DFT results

formula; symmetry; case; theory; remark; result
calciotantite (CaTa4O11); -; p-type carriers; r2SCAN with spin–orbit coupling; -; "S at carrier concentration 1e+18 cm⁻³ and T = 300 K 562 μV/K; S at carrier concentration 1e+19 cm⁻³ and T = 300 K 367 μV/K; S at carrier concentration 1e+20 cm⁻³ and T = 300 K 197 μV/K; S at carrier concentration 1e+21 cm⁻³ and T = 300 K 104 μV/K"
BiMgTeO6; P-31c; electrons as charge carriers; HSE06 with spin–orbit coupling; -; "S at carrier concentration 1e+18 cm⁻³ and T = 300 K 6 μV/K; S at carrier concentration 1e+19 cm⁻³ and T = 300 K 5 μV/K; S at carrier concentration 1e+20 cm⁻³ and T = 300 K 2 μV/K; S at carrier concentration 1e+21 cm⁻³ and T = 300 K -26 μV/K"
YScO3; R-3; electrons as charge carriers; HSE06 with spin–orbit coupling; -; "S at carrier concentration 1e+18 cm⁻³ and T = 300 K -693 μV/K; S at carrier concentration 1e+19 cm⁻³ and T = 300 K -494 μV/K; S at carrier concentration 1e+20 cm⁻³ and T = 300 K -299 μV/K; S at carrier concentration 1e+21 cm⁻³ and T = 300 K -126 μV/K"
Pb4Zr3TiO12; I4mm; holes; HSE06 with spin–orbit coupling; -; "S at carrier concentration 1e+18 cm⁻³ and T = 300 K 498 μV/K; S at carrier concentration 1e+19 cm⁻³ and T = 300 K 301 μV/K; S at carrier concentration 1e+20 cm⁻³ and T = 300 K 125 μV/K; S at carrier concentration 1e+21 cm⁻³ and T = 300 K 33 μV/K"
SrAgAsO4; Cmcm; p-type carriers; HSE06 with spin–orbit coupling; -; "S at carrier concentration 1e+18 cm⁻³ and T = 300 K 659 μV/K; S at carrier concentration 1e+19 cm⁻³ and T = 300 K 461 μV/K; S at carrier concentration 1e+20 cm⁻³ and T = 300 K 268 μV/K; S at carrier concentration 1e+21 cm⁻³ and T = 300 K 110 μV/K"
delta-GeS2; I41/acd; holes; r2SCAN with spin–orbit coupling; -; "S at carrier concentration 1e+18 cm⁻³ and T = 300 K 682 μV/K; S at carrier concentration 1e+19 cm⁻³ and T = 300 K 484 μV/K; S at carrier concentration 1e+20 cm⁻³ and T = 300 K 286 μV/K; S at carrier concentration 1e+21 cm⁻³ and T = 300 K 87 μV/K"
LiSrSbS3; P21/c; p-type carriers; HSE06 with spin–orbit coupling; -; "S at carrier concentration 1e+18 cm⁻³ and T = 300 K 550 μV/K; S at carrier concentration 1e+19 cm⁻³ and T = 300 K 353 μV/K; S at carrier concentration 1e+20 cm⁻³ and T = 300 K 172 μV/K; S at carrier concentration 1e+21 cm⁻³ and T = 300 K 63 μV/K"
YSc3S6; P21/m; p-type carriers; HSE06 with spin–orbit coupling; -; "S at carrier concentration 1e+18 cm⁻³ and T = 300 K 469 μV/K; S at carrier concentration 1e+19 cm⁻³ and T = 300 K 274 μV/K; S at carrier concentration 1e+20 cm⁻³ and T = 300 K 104 μV/K"
ScGaO3; P63/mmc; electrons as charge carriers; r2SCAN with spin–orbit coupling; -; "S at carrier concentration 1e+18 cm⁻³ and T = 300 K -371 μV/K; S at carrier concentration 1e+19 cm⁻³ and T = 300 K -183 μV/K; S at carrier concentration 1e+20 cm⁻³ and T = 300 K -58 μV/K"
InAlS3; Cmc21; holes; r2SCAN with spin–orbit coupling; -; "S at carrier concentration 1e+18 cm⁻³ and T = 300 K 594 μV/K; S at carrier concentration 1e+19 cm⁻³ and T = 300 K 397 μV/K; S at carrier concentration 1e+20 cm⁻³ and T = 300 K 212 μV/K; S at carrier concentration 1e+21 cm⁻³ and T = 300 K 82 μV/K"
ScCuGe; P-62m; electrons as charge carriers; r2SCAN with spin–orbit coupling; The undoped crystal's own electrons and holes change the coefficient by 10 μV/K or more up to 10²¹ per cm³ at 300 K, up to 10²¹ at 600 K and up to 10²¹ at 900 K, and the second set's often at heavier doping and lower temperature too. Those values hang on the overlap, and on giving electrons and holes the same relaxation time. r2SCAN can close a real gap. HSE06 gives these bands no gap; "S at carrier concentration 1e+18 cm⁻³ and T = 300 K -13 μV/K; S at carrier concentration 1e+19 cm⁻³ and T = 300 K -13 μV/K; S at carrier concentration 1e+20 cm⁻³ and T = 300 K -12 μV/K; S at carrier concentration 1e+21 cm⁻³ and T = 300 K -4 μV/K"
Zn3BeS4; R3m; p-type carriers; HSE06 with spin–orbit coupling; -; "S at carrier concentration 1e+18 cm⁻³ and T = 300 K 528 μV/K; S at carrier concentration 1e+19 cm⁻³ and T = 300 K 334 μV/K; S at carrier concentration 1e+20 cm⁻³ and T = 300 K 158 μV/K; S at carrier concentration 1e+21 cm⁻³ and T = 300 K 51 μV/K"
Bi2O2S; I4/mmm; p-type carriers; HSE06 with spin–orbit coupling; -; "S at carrier concentration 1e+18 cm⁻³ and T = 300 K 801 μV/K; S at carrier concentration 1e+19 cm⁻³ and T = 300 K 602 μV/K; S at carrier concentration 1e+20 cm⁻³ and T = 300 K 404 μV/K; S at carrier concentration 1e+21 cm⁻³ and T = 300 K 203 μV/K"
Ti3O3N2; Cm; p-type carriers; HSE06 with spin–orbit coupling; -; "S at carrier concentration 1e+18 cm⁻³ and T = 300 K 610 μV/K; S at carrier concentration 1e+19 cm⁻³ and T = 300 K 413 μV/K; S at carrier concentration 1e+20 cm⁻³ and T = 300 K 232 μV/K; S at carrier concentration 1e+21 cm⁻³ and T = 300 K 97 μV/K"
Sr2GaGeN; P21/m; electrons as charge carriers; HSE06 with spin–orbit coupling; -; "S at carrier concentration 1e+18 cm⁻³ and T = 300 K -533 μV/K; S at carrier concentration 1e+19 cm⁻³ and T = 300 K -336 μV/K; S at carrier concentration 1e+20 cm⁻³ and T = 300 K -148 μV/K; S at carrier concentration 1e+21 cm⁻³ and T = 300 K -37 μV/K"
β-SeO2; -; p-type carriers; HSE06 with spin–orbit coupling; -; "S at carrier concentration 1e+18 cm⁻³ and T = 300 K 619 μV/K; S at carrier concentration 1e+19 cm⁻³ and T = 300 K 422 μV/K; S at carrier concentration 1e+20 cm⁻³ and T = 300 K 230 μV/K; S at carrier concentration 1e+21 cm⁻³ and T = 300 K 86 μV/K"
SbO(AsO4); P212121; electrons as charge carriers; r2SCAN with spin–orbit coupling; -; "S at carrier concentration 1e+18 cm⁻³ and T = 300 K -384 μV/K; S at carrier concentration 1e+19 cm⁻³ and T = 300 K -195 μV/K; S at carrier concentration 1e+20 cm⁻³ and T = 300 K -59 μV/K"
InPO4·H2O; P-1; electrons as charge carriers; r2SCAN with spin–orbit coupling; -; "S at carrier concentration 1e+18 cm⁻³ and T = 300 K -395 μV/K; S at carrier concentration 1e+19 cm⁻³ and T = 300 K -205 μV/K; S at carrier concentration 1e+20 cm⁻³ and T = 300 K -64 μV/K"
Sr2Ca3Sb4; P21/c; electrons; r2SCAN with spin–orbit coupling; The undoped crystal's own electrons and holes change the coefficient by 10 μV/K or more up to 10¹⁸ per cm³ at 300 K, up to 10²⁰ at 600 K and up to 10²⁰ at 900 K, and the second set's often at heavier doping and lower temperature too. Those values hang on the gap, and on giving electrons and holes the same relaxation time. r2SCAN usually makes a gap too narrow. HSE06 gives these bands a gap of 0.52 eV; "S at carrier concentration 1e+18 cm⁻³ and T = 300 K -513 μV/K; S at carrier concentration 1e+19 cm⁻³ and T = 300 K -491 μV/K; S at carrier concentration 1e+20 cm⁻³ and T = 300 K -295 μV/K; S at carrier concentration 1e+21 cm⁻³ and T = 300 K -95 μV/K"
baddeleyite-type TiO2; -; p-type carriers; HSE06 with spin–orbit coupling; -; "S at carrier concentration 1e+18 cm⁻³ and T = 300 K 629 μV/K; S at carrier concentration 1e+19 cm⁻³ and T = 300 K 433 μV/K; S at carrier concentration 1e+20 cm⁻³ and T = 300 K 253 μV/K; S at carrier concentration 1e+21 cm⁻³ and T = 300 K 114 μV/K"
CdIn2SiAs4; I-42m; p-type carriers; r2SCAN with spin–orbit coupling; The undoped crystal's own electrons and holes change the coefficient by 10 μV/K or more up to 10¹⁹ per cm³ at 900 K, and the second set's often at heavier doping and lower temperature too. Those values hang on the gap, and on giving electrons and holes the same relaxation time. r2SCAN usually makes a gap too narrow. HSE06 gives these bands a gap of 0.94 eV; "S at carrier concentration 1e+18 cm⁻³ and T = 300 K 465 μV/K; S at carrier concentration 1e+19 cm⁻³ and T = 300 K 278 μV/K; S at carrier concentration 1e+20 cm⁻³ and T = 300 K 130 μV/K; S at carrier concentration 1e+21 cm⁻³ and T = 300 K 47 μV/K"
C4H6ClLiN2; Pca21; electrons; r2SCAN with spin–orbit coupling; The electrons are so heavy that they may hop rather than move in bands, which the calculation assumes; "S at carrier concentration 1e+18 cm⁻³ and T = 300 K -639 μV/K; S at carrier concentration 1e+19 cm⁻³ and T = 300 K -441 μV/K; S at carrier concentration 1e+20 cm⁻³ and T = 300 K -248 μV/K; S at carrier concentration 1e+21 cm⁻³ and T = 300 K -93 μV/K"
In5As3S3; Pmm2; electrons; r2SCAN with spin–orbit coupling; The undoped crystal's own electrons and holes change the coefficient by 10 μV/K or more up to 10¹⁸ per cm³ at 900 K, and the second set's often at heavier doping and lower temperature too. Those values hang on the gap, and on giving electrons and holes the same relaxation time. r2SCAN usually makes a gap too narrow. HSE06 gives these bands a gap of 0.98 eV; "S at carrier concentration 1e+18 cm⁻³ and T = 300 K -217 μV/K; S at carrier concentration 1e+19 cm⁻³ and T = 300 K -75 μV/K; S at carrier concentration 1e+20 cm⁻³ and T = 300 K -23 μV/K"
MgSn2O3; Pnma; p-type carriers; r2SCAN with spin–orbit coupling; -; "S at carrier concentration 1e+18 cm⁻³ and T = 300 K 500 μV/K; S at carrier concentration 1e+19 cm⁻³ and T = 300 K 302 μV/K; S at carrier concentration 1e+20 cm⁻³ and T = 300 K 119 μV/K"
AgRhF4; P21/c; electrons as charge carriers; r2SCAN with spin–orbit coupling; The undoped crystal's own electrons and holes change the coefficient by 10 μV/K or more up to 10¹⁸ per cm³ at 600 K and up to 10¹⁹ at 900 K, and the second set's often at heavier doping and lower temperature too. Those values hang on the gap, and on giving electrons and holes the same relaxation time. r2SCAN usually makes a gap too narrow. HSE06 gives these bands a gap of 2.27 eV; "S at carrier concentration 1e+18 cm⁻³ and T = 300 K -684 μV/K; S at carrier concentration 1e+19 cm⁻³ and T = 300 K -486 μV/K; S at carrier concentration 1e+20 cm⁻³ and T = 300 K -291 μV/K; S at carrier concentration 1e+21 cm⁻³ and T = 300 K -117 μV/K"
RbVO2(SeO4)·3H2O; P21; electrons as charge carriers; HSE06 with spin–orbit coupling; -; "S at carrier concentration 1e+18 cm⁻³ and T = 300 K -733 μV/K; S at carrier concentration 1e+19 cm⁻³ and T = 300 K -535 μV/K; S at carrier concentration 1e+20 cm⁻³ and T = 300 K -337 μV/K; S at carrier concentration 1e+21 cm⁻³ and T = 300 K -145 μV/K"
Ca2ZnWN4; Pmn21; holes; HSE06 with spin–orbit coupling; -; "S at carrier concentration 1e+18 cm⁻³ and T = 300 K 739 μV/K; S at carrier concentration 1e+19 cm⁻³ and T = 300 K 541 μV/K; S at carrier concentration 1e+20 cm⁻³ and T = 300 K 346 μV/K; S at carrier concentration 1e+21 cm⁻³ and T = 300 K 169 μV/K"
AuInGeS3; Cmcm; electrons as charge carriers; r2SCAN with spin–orbit coupling; The undoped crystal's own electrons and holes change the coefficient by 10 μV/K or more up to 10¹⁸ per cm³ at 900 K, and the second set's often at heavier doping and lower temperature too. Those values hang on the gap, and on giving electrons and holes the same relaxation time. r2SCAN usually makes a gap too narrow. HSE06 gives these bands a gap of 1.23 eV; "S at carrier concentration 1e+18 cm⁻³ and T = 300 K -361 μV/K; S at carrier concentration 1e+19 cm⁻³ and T = 300 K -187 μV/K; S at carrier concentration 1e+20 cm⁻³ and T = 300 K -85 μV/K; S at carrier concentration 1e+21 cm⁻³ and T = 300 K -52 μV/K"
Ba3(BO3)As; P63/mmc; p-type carriers; HSE06 with spin–orbit coupling; -; "S at carrier concentration 1e+18 cm⁻³ and T = 300 K 641 μV/K; S at carrier concentration 1e+19 cm⁻³ and T = 300 K 442 μV/K; S at carrier concentration 1e+20 cm⁻³ and T = 300 K 244 μV/K; S at carrier concentration 1e+21 cm⁻³ and T = 300 K 53 μV/K"
pyrochlore Lu2Ti2O7; -; p-type carriers; r2SCAN with spin–orbit coupling; -; "S at carrier concentration 1e+18 cm⁻³ and T = 300 K 697 μV/K; S at carrier concentration 1e+19 cm⁻³ and T = 300 K 499 μV/K; S at carrier concentration 1e+20 cm⁻³ and T = 300 K 304 μV/K; S at carrier concentration 1e+21 cm⁻³ and T = 300 K 128 μV/K"
Sr2NCl; R-3m; electrons as charge carriers; HSE06 with spin–orbit coupling; -; "S at carrier concentration 1e+18 cm⁻³ and T = 300 K -524 μV/K; S at carrier concentration 1e+19 cm⁻³ and T = 300 K -328 μV/K; S at carrier concentration 1e+20 cm⁻³ and T = 300 K -148 μV/K; S at carrier concentration 1e+21 cm⁻³ and T = 300 K -42 μV/K"
Ag2PtF6; R-3; p-type carriers; r2SCAN with spin–orbit coupling; The holes are so heavy that they may hop rather than move in bands, which the calculation assumes; "S at carrier concentration 1e+18 cm⁻³ and T = 300 K 843 μV/K; S at carrier concentration 1e+19 cm⁻³ and T = 300 K 645 μV/K; S at carrier concentration 1e+20 cm⁻³ and T = 300 K 447 μV/K; S at carrier concentration 1e+21 cm⁻³ and T = 300 K 248 μV/K"